Formula  Symmetry  Theory  Result
Li2CdI4  #65  r2SCAN  unit-cell volume 445.8 Å³; number of formula units Z 2
Sr2AlTaO6  P4/mmm  SevenNet-0 (machine-learned potential)  unit-cell volume (Z = 1) 123.8 Å³; volume per atom 12.38 Å³
GdBi3O6  P-1  r2SCAN+rVV10  unit-cell volume 341.8 Å³; number of formula units Z 2; volume per atom 17.09 Å³
Na3Sr3Cd  #44  r2SCAN  unit-cell volume (Z = 2) 589.4 Å³; volume per atom 42.10 Å³
CrAs  #194  r2SCAN  unit-cell volume (4 atoms) 66.84 Å³; volume per atom 16.71 Å³
InGaB2N4  #156  HSE06  unit-cell volume 75.24 Å³; number of formula units Z 1
PdIr3Si8  #65  LDA  unit-cell volume (Z = 2) 362.2 Å³
Sc3HfN4  Pm-3m  r2SCAN  unit-cell volume 90.88 Å³; number of atoms in the cell 8; volume per atom 11.36 Å³
Lu2O2Cl5  #65  PBEsol  unit-cell volume (Z = 2) 432.6 Å³
Al2TeS  #69  PET-OMAD-S (machine-learned potential)  unit-cell volume (32 atoms) 754.4 Å³; volume per atom 23.57 Å³
Ca3InO4  #221  PBEsol  unit-cell volume 111.0 Å³; number of atoms in the cell 8
CaBr2·H2O  #62  r2SCAN+rVV10  unit-cell volume 407.8 Å³; number of formula units Z 4
NaLiSc2Hf4O12  #6  MACE-MPA-0 (machine-learned potential)  unit-cell volume 238.3 Å³; number of formula units Z 1; volume per atom 11.91 Å³
Au4S  P-1  r2SCAN+rVV10  unit-cell volume 1546 Å³; number of atoms in the cell 80
V9Ti2Re  Cmmm  HSE06  unit-cell volume (Z = 2) 330.1 Å³
ZrSeS2  #11  rev-vdW-DF2  unit-cell volume 171.8 Å³; number of formula units Z 2
Ba2CdP2  #36  PBEsol  unit-cell volume (Z = 4) 590.3 Å³
InAl2GaAs2Bi2  #8  PET-MAD-S 1.6 (machine-learned potential)  unit-cell volume (16 atoms) 458.3 Å³
zinc-blende ZnSe  F-43m  r2SCANh  unit-cell volume (8 atoms) 181.9 Å³
δ-LaB3O6  -  r2SCAN  unit-cell volume 364.0 Å³; number of atoms in the cell 40
BiSbTe3  #160  PET-MAD-S 1.6+D3(BJ) (machine-learned potential)  unit-cell volume (hexagonal axes) 508.8 Å³; number of formula units Z 3
anatase-type SnO2  #141  rigid-ion Morse (force field)  unit-cell volume 158.7 Å³; number of atoms in the cell 12; volume per atom 13.23 Å³
Ti7RuSi8O28  #1  r2SCAN+U  unit-cell volume 487.5 Å³; number of atoms in the cell 44
Y4B3  #14  r2SCAN  unit-cell volume 1160 Å³; number of formula units Z 8